Calculated properties

CdI3 [C2, no. 5], +2.4% biaxial strain parallel to (100), zero out-of-plane strain; HSE06; E_onset (α = 10 μm⁻¹) 3.140 eV; R(589 nm) 15.03 %; 589 nm refractive index 2.266; extinction coefficient at 589 nm 0.000; 193 nm refractive index 1.868; extinction coefficient at 193 nm 0.559
RuWV2 [P4/mmm, no. 123]; r2SCAN; worst-axis ρ0λ 14.7 ×10⁻¹⁶ Ω m²
CaSiAs2 [I-42d, no. 122]; r²SCAN+SOC; valence-band spin splitting 0.00 meV; valence-band spin-splitting constant 0.12 eV Å; spin splitting of the conduction band 17 meV
Zr3Sc2N4 [C2/m, no. 12]; r2SCAN; V/N 13.2 Å3/atom
NpRb3F6 [C2, no. 5]; r²SCAN shifted to the HSE06 gap; computed excess of the optical onset over the energy gap 2.00 eV; direct optical absorption onset E_onset at 10 μm⁻¹ 4.82 eV; direct absorption coefficient at 589 nm 0.00 per μm; theoretical maximum power conversion efficiency of a 0.5 μm thick solar cell from direct absorption 2.3 %
Zn10SeSTe8 [C222, no. 21]; PET-OMat-S (machine-learned potential); V/N 27.9 Å3/atom
ZnAg2GeTe4 [I-42m, no. 121]; PET-OMat-S (machine-learned potential); lowest zone-center optical phonon frequency (negative if imaginary) 33.68 cm⁻¹
RbSeO4 [P-1, no. 2]; PBEsol; computed smallest direct gap 3.314 eV
P-6m2 WN(10-10) on Fm-3m Rb2Te(111), fit 3; r²SCAN+rVV10; shortest interatomic distance across the interface 2.96 Å; interface dipole 1.77 eV
La2N [P-3m1, no. 164]; r²SCAN+rVV10; imaginary part of the interband dielectric function at 0.5 eV 56; imaginary part of the interband dielectric function at 0.75 eV 39; imaginary part of the interband dielectric function at 1 eV 29; imaginary part of the interband dielectric function at 1.25 eV 20; imaginary part of the interband dielectric function at 1.5 eV 15; imaginary part of the interband dielectric function at 2 eV 8.4
Au8Al2Ge [C2/m]; HSE06; computed bandgap energy 0.00 eV
InBiBa2S5 [Cmc21, no. 36]; HSE06+D3; computed Eg (direct) 2.83 eV
Am6ZrO12 [R-3]; r2SCAN; bulk modulus K 158 GPa
AuNaCs [I4/mmm, no. 139]; r2SCAN; shortest Au–Au bond length 2.87 Å; NN Na–Au separation 3.00 Å; NN Cs–Au separation 3.75 Å
stannite CuZn2GaSe4 [I-42m]; HSE06+SOC; intrinsic carrier concentration ni at T = 900 K 4.7e+14 cm^-3
Pb2TlLiCl6 [R3, no. 146]; r²SCAN+rVV10 shifted to the HSE06 gap; index of refraction at 589 nm for light polarized perpendicular to the c-axis 2.07; c-axis refractive index at 589 nm 2.05